Computed values

Q: What does Meep, on r²SCAN with the gap of HSE06 give for Nd₆RuO₁₂ (R3̄)?
A: The polarization extinction ratio (PER) of the wire grid at 248 nm is 2.7 dB and the TM transmittance of the wire-grid polarizer at 248 nm is 89 %.

Task: estimate the Meep, on r²SCAN result for Ta4CN3 (Pm-3m).
Answer: polarization extinction ratio (PER) of the wire grid at 248 nm 22.4 dB and TM transmittance of the wire-grid polarizer at 248 nm 48 %

Task: estimate the Meep, on r²SCAN result for Ag₂HgGeO₄ (Fmm2).
Answer: polarization extinction ratio (PER) of the wire grid at 248 nm 12.3 dB and TM transmittance of the wire-grid polarizer at 248 nm 60 %

Q: What does Meep, on r²SCAN with the gap of HSE06 give for Li₂CdSiTe₄ (I4̄)?
A: The polarization extinction ratio (PER) of the wire grid at 248 nm is 41.0 dB and the TM transmittance of the wire-grid polarizer at 248 nm is 43 %.